- Li6SrBi2Te [R3m]: HSE06+D3 volume of the unit cell (hexagonal axes) 610.5 Å³, number of atoms in the cell 30
- Ba4MgIn [P4/mmm]: SevenNet-0 (machine-learned potential) unit-cell volume 289.8 Å³, number of atoms in the cell 6
- In4B3P6Sb [R3m]: r²SCAN conventional cell volume (hexagonal axes, Z = 3) 862.7 Å³
- AuYH4 [Cmmm]: r2SCAN+rVV10 unit-cell volume (Z = 2) 130.1 Å³
- Fe7Co [Cmmm]: EAM (force field) unit cell volume (Z = 2) 186.3 Å³
- Ni3Si [Pm-3m]: PBE unit cell volume 43.08 Å³, number of formula units Z 1
- SrLu2SnO6 [R32]: PBE unit cell volume (hexagonal axes, Z = 3) 438.1 Å³, volume per atom 14.60 Å³
- CrReO4 [P-43m]: MS2 cell volume V 82.76 Å³, number of atoms in the cell 6
- B27 FeB: r²SCAN volume of the conventional unit cell 65.04 Å³, number of atoms in the cell 8
- AgAsSe3 [C2/m]: r2SCAN+rVV10 unit cell volume 482.2 Å³, number of atoms in the cell 20, volume per atom 24.11 Å³
- Li2Ca2Sn2Te5 [P-3m1]: r²SCAN volume of the conventional unit cell (Z = 1) 332.6 Å³
- LuBiAl2O6 [P4/mmm]: PBE unit-cell volume (Z = 1) 104.3 Å³
- EuCoO3 [Pnma]: r2SCAN+U volume of the unit cell (Z = 4) 212.2 Å³
- RuNiMgGa [F-43m]: PET-OMat-S (machine-learned potential) cell volume V (16 atoms) 218.3 Å³, volume per atom 13.64 Å³
- Na2Ca3Cl8 [R-3m]: r²SCAN cell volume V (hexagonal axes) 1105 Å³, number of formula units Z 3
- Fe7Si4 [P-6m2]: PBE unit-cell volume 130.7 Å³, number of atoms in the cell 11
- CsPbAs [R3m]: r2SCAN+rVV10 volume of the conventional unit cell (hexagonal axes, Z = 3) 332.6 Å³
- H3SI [R3m]: PET-OMAD-S+D3(BJ) (machine-learned potential) conventional cell volume (hexagonal axes) 242.8 Å³, number of atoms in the cell 15
- Y12Fe5C15 [P-62m]: r²SCAN unit-cell volume (Z = 1) 479.0 Å³
- CSe2 [P42/mnm]: r2SCAN+D4 unit-cell volume (Z = 2) 187.8 Å³
- TaRh2Al3 [P4/mmm]: optB88-vdW unit cell volume 87.45 Å³, number of formula units Z 1
- orthorhombic CsAgCl2: r2SCAN+rVV10 volume of the conventional unit cell 463.4 Å³, number of atoms in the cell 16
- CsCd2BO3BrCl [R3]: PBEsol volume of the unit cell (hexagonal axes, 27 atoms) 735.3 Å³
- La2YSc3O9 [P-3m1]: PBE unit cell volume 203.4 Å³, number of formula units Z 1, volume per atom 13.56 Å³